First-principles data

Within DFT-r2SCAN, Ti₃GeN₂ [P6₃/mmc] is found to have a mass density of 5.83 g/cc, an energy above the lowest-energy combination of other phases of 22 meV/atom, an atomisation energy per atom of 6.09 eV/atom and a DOS(E_F) of 0.42 per eV per atom.
a BaO₃(011) slab [Aea2] (terminated by a half layer of O over 2 O) was studied in DFT-r2SCAN, where its work function φ equals 4.09 eV.
Within DFT-r2SCAN, Sr₂Au₂In [P4/mbm] is found to have an orbital-resolved DOS at E_F for Sr 4d (eV⁻¹ per Sr atom) of 0.59, an orbital-resolved DOS at E_F for Au 5d (eV⁻¹ per Au atom) of 0.056, an orbital-resolved DOS at E_F for In 5s (eV⁻¹ per In atom) of 0.037 and an orbital-resolved DOS at E_F for In 5p (eV⁻¹ per In atom) of 1.02.
Within optB88-vdW, Sn₂NbTe₂ [I4/mmm] is found to have a lowest zone-center optical phonon frequency (negative if imaginary) of 51.38 1/cm.
Within DFT-r2SCAN, ScMn [P4/mmm] is found to have a calculated E_g of 0.00 eV.
Within DFT (LDA), KRb₃Li₄Te₄ [I4mm] (-1.5% (001) biaxial strain, out-of-plane dimension fixed) is found to have an electron band mass of 0.23 m_0.
Ir3Zn5 [Cmmm] was studied in DFT-r2SCAN, where its Fermi-level density of states g(E_F) in the presence of SOC equals 0.37 per eV per atom and its cohesive energy including spin-orbit coupling equals 3.53 eV/atom.
a Mg₅VO₆(010) slab [C2/m] (thickness t = 4.5 Å) was studied in DFT-PBEsol, where its magnetic moment equals 0.18 μB per atom.